Simulation summary

LDA run on L12 TiPt3 in Pm-3m (remark: doubtful) finished: near-Fermi-level density of states (DOS, window half-width ≈ 0.2 eV) = 0.455 states/eV per atom
r²SCAN run on antiperovskite AlNd3C finished: interband ε2 at 3 eV = 12, interband ε2 at 5 eV = 4.9
r²SCAN+rVV10 shifted to the HSE06 gap run on SeF in P1 finished: principal refractive index at 589 nm (axis inclined 19° to c) = 2.11, refractive index for 589 nm light polarised at an angle of 27° to the b-axis = 2.24, refractive index at 589 nm for light polarized almost perpendicular to the bc plane = 2.88
r²SCAN run on tetragonal Ga2Ir2Co2MnTi in P-4m2 finished: principal component of the electric field gradient at the titanium site = 0.28 ×10²¹ V/m², EFG asymmetry parameter η at the Ti site = 0.00, Ti quadrupolar coupling constant CQ (absolute value) = 1.68 MHz, highest ν_NQR(Ti) = 0.359 MHz, principal component of the electric field gradient at the manganese site = -0.30 ×10²¹ V/m², EFG asymmetry parameter η at the Mn site = 0.00